DFT results

Formula	Symmetry	Functional	Magnetic moment per atom [Bohr magnetons per atom]
Ag₂ZnGeTe₄	I-4, No. 82	r²SCAN+rVV10	0.0
indium antimonate	P2/c, No. 13	DFT (r2SCAN)	0.0
Ca₇Fe₂O₁₀	I4/mmm, No. 139	r²SCAN+U	0.0
MnHfV₂O₈	I-4m2, No. 119	r²SCAN+U	0.0
KPdRhF₆	R3, No. 146	DFT (r2SCAN)	0.2
Na2Bi2Al2O7	P-3	DFT (r2SCAN)	0.0
LaScNi₄	F-43m, No. 216	DFT (PBEsol)	0.0
BaIr₂SiP	I4mm, No. 107	DFT (r2SCAN)	0.0
KPd₂As₂	C2/m, No. 12	r²SCAN+rVV10	0.0
ZrGeTe	I4/mmm, No. 139	r²SCAN+rVV10	0.0
ordered AgTe₀.₂₅Se₀.₂₅S₁.₅	Cm, No. 8	DFT (r2SCAN)	0.0
BaLu₂O₄	P2₁/m, No. 11	DFT (r2SCAN)	0.0